SrPtAl6 (space group P4/mmm), neutral Al vacancy (5-fold site), 32-atom cell, from the pure elements by SCAN+rVV10 (remark: doubtful: it includes the strain energy of another functional's geometry) -> energy of formation 1.44 eV
La$_2$Ni$_2$GeSi (space group P-6m2), neutral missing Ni atom (next to 3 Ge), 24-atom host supercell, chemical potentials taken from the elemental phases by HSE06 (remark: doubtful: it includes the strain energy of another functional's geometry) -> energy of formation 0.88 eV
layered perovskite BaLa$_2$In$_2$O$_7$, neutral missing O atom, Wyckoff site 4g, x = 0.3, y = 0.7, z = 0, oxygen-rich environment by r2SCAN -> energy of formation 4.20 eV
BaNi$_3$Ge$_2$ (space group P6$_3$/mmc), neutral Ge-on-Ni antisite defect (12-fold site), 36-atom host supercell, chemical potentials taken from the elemental phases by HSE06 (remark: doubtful: it includes the strain energy of another functional's geometry) -> energy of formation 0.14 eV
MgSnZn$_2$O$_4$ (space group Cm), neutral missing Zn atom (site 2 of 2), 32-atom host supercell, chemical potentials taken from the elemental phases by LDA (remark: doubtful: it includes the strain energy of another functional's geometry) -> energy of formation 0.94 eV
SrMn2Sb2 (space group P-3m1), neutral Mn vacancy, Mn-rich by r2SCAN+rVV10 -> energy of formation 1.32 eV
Ti$_4$GeSi$_7$ (space group I2$_1$2$_1$2$_1$), neutral missing Si atom, 8d (0.16, 0.25, 0.62), Si-rich chemical potentials by r2SCAN -> energy of formation 2.29 eV
Cu$_4$Au$_5$ (space group I4/mmm), neutral missing Cu atom, copper chemical potential at its upper limit by r2SCAN -> energy of formation 0.57 eV
AgCu$_2$Al (space group P4mm), neutral missing Cu atom (8-fold site), 32-atom host supercell, chemical potentials taken from the elemental phases by BEEF-vdW (remark: doubtful: it includes the strain energy of another functional's geometry) -> energy of formation 0.55 eV
ZrPd5As (space group P4/mmm), neutral Zr interstitial, 28-atom cell, from the pure elements by PBEsol -> energy of formation 1.67 eV
CuGeAsTe (space group R3m), neutral Cu vacancy, Cu-rich by r2SCAN+rVV10 -> energy of formation 0.25 eV
Si$_7$C$_7$H$_9$ (space group Cm), neutral missing Si atom, silicon chemical potential at its upper limit by r2SCAN -> energy of formation 0.22 eV
ScTiIr (space group P31m), neutral Ir vacancy (9-fold site), 27-atom cell, from the pure elements by TPSS (remark: doubtful: it includes the strain energy of another functional's geometry) -> energy of formation 4.19 eV
M'-type lutetium orthotantalate, neutral missing Ta atom, tantalum chemical potential at its upper limit by r2SCAN -> energy of formation 14.80 eV
HfSiSe (hafnium silicon selenide) (space group P4/nmm), neutral missing Se atom, selenium chemical potential at its upper limit by r2SCAN -> energy of formation 3.98 eV
Ca$_4$InSb (space group P4/mmm), neutral missing In atom, 24-atom host supercell, chemical potentials taken from the elemental phases by TM (remark: doubtful: it includes the strain energy of another functional's geometry) -> energy of formation 2.14 eV
AuHS (space group Aem2), neutral missing Au atom, 48-atom host supercell, chemical potentials taken from the elemental phases by r2SCAN+D4 (remark: doubtful) -> energy of formation 1.04 eV
Zr4PSe5 (space group C2/m), neutral P vacancy, P-rich by r2SCAN -> energy of formation 4.00 eV
RbHS (rubidium hydrogen sulfide) (space group R3m), neutral S self-interstitial, 36-atom host supercell, chemical potentials taken from the elemental phases by HSE06 (remark: doubtful: it includes the strain energy of another functional's geometry) -> energy of formation 0.85 eV
TeO$_2$ (tellurium(IV) oxide) (space group Fdd2), neutral missing Te atom, tellurium chemical potential at its upper limit by r2SCAN -> energy of formation 5.06 eV
NbW$_2$MoCo$_8$ (space group P3m1), neutral Mo-on-W antisite defect (next to 12 Co, 1 Mo and 3 W), 36-atom host supercell, chemical potentials taken from the elemental phases by rev-vdW-DF2 (remark: doubtful: it includes the strain energy of another functional's geometry) -> energy of formation 0.03 eV
AlBiO$_4$ (space group Cmmm), neutral missing Al atom, 24-atom host supercell, chemical potentials taken from the elemental phases by PBEsol+D3(BJ) (remark: doubtful: it includes the strain energy of another functional's geometry) -> energy of formation 12.89 eV
PdBi (space group P6$_3$/mmc), neutral missing Pd atom, palladium chemical potential at its upper limit by r2SCAN -> energy of formation 0.75 eV
Hf6PdIn2 (space group P-62m), neutral In-on-Hf antisite (13-fold site), 27-atom cell, from the pure elements by PBEsol -> energy of formation 0.29 eV
VTaO$_4$ (space group I-4m2), neutral missing O atom (next to 1 Ta and 2 V), 30-atom host supercell, chemical potentials taken from the elemental phases by HSE06 (remark: doubtful: it includes the strain energy of another functional's geometry) -> energy of formation 5.87 eV
LiBa4Ta3O12 (space group Im-3m), neutral Li-on-Ta antisite, 40-atom cell, from the pure elements by r2SCAN (remark: doubtful) -> energy of formation 12.18 eV
Ta2Ru3IrAl2 (space group P4mm), neutral Ta vacancy (8-fold site), 32-atom cell, from the pure elements by SOGGA11 (remark: doubtful: it includes the strain energy of another functional's geometry) -> energy of formation 2.56 eV
SrV4O9 (space group P4/n), neutral Sr vacancy, Sr-rich by r2SCAN+U -> energy of formation 7.88 eV
Y2V2O7 (space group Fd-3m), neutral V vacancy, V-rich by r2SCAN+U -> energy of formation 6.51 eV
Ga$_3$As$_2$Sb (space group R3), neutral Ga-on-As antisite defect (site 1 of 2), 24-atom host supercell, chemical potentials taken from the elemental phases by WC -> energy of formation 1.64 eV
Sc$_2$Mg$_2$Cu$_2$AuZn (space group P-4m2), neutral missing Zn atom, zinc chemical potential at its upper limit by r2SCAN -> energy of formation 1.14 eV
Ga$_8$P$_5$Sb$_3$ (space group Pm), neutral P-on-Ga antisite defect (site 7 of 8), 32-atom host supercell, chemical potentials taken from the elemental phases by LDA (remark: doubtful: it includes the strain energy of another functional's geometry) -> energy of formation 1.64 eV